With r2SCAN, we obtain for beryllonite (NaBePO₄) a static dielectric constant κ of 6.
Calculations on Br2 Fr1 Na2 O1 Rb1 (I4mm, No. 107) with LDA yield a static dielectric constant κ of 7.
Calculations on B2 Ba1 Ge1 Se6 (P1, No. 1) with r2SCAN yield a static dielectric constant κ of 12.
With r2SCAN and r2SCAN+rVV10, we obtain for Ag1 Al1 Mg2 Te4 (I4̄2m, No. 121) a static dielectric constant κ of 8.
With r2SCAN, we obtain for Zn6S2TeSe3 (P1) a static dielectric constant κ of 10.
Calculations on ordered ZnTe₀.₅Se₀.₅ (Cm, No. 8) with r2SCAN and r2SCAN+rVV10 yield a static dielectric constant κ of 10.
With PBEsol, we obtain for Bi2 Li1 O6 Sc1 (R3, No. 146) (remark: doubtful) a static dielectric constant κ of 24.
Calculations on MgBeSe2 (Cm) with PBEsol yield a static dielectric constant κ of 8.
Calculations on MgS2 (R-3m) with PBEsol (remark: doubtful: it relaxed to a cell whose proportions differ from the given one's by over 8%) yield a static dielectric constant κ of 9.
Calculations on Cs1 Na1 S1 (P4/nmm, No. 129) with r2SCAN and r2SCAN+rVV10 yield a static dielectric constant κ of 8.
Calculations on Ba3 Bi2 O6 (I4/mmm, No. 139) with r2SCAN yield a static dielectric constant κ of 78.
Calculations on Ba1 Pb4 S6 Sn1 (C2/m, No. 12) with PBEsol (remark: doubtful) yield a static dielectric constant κ of 153.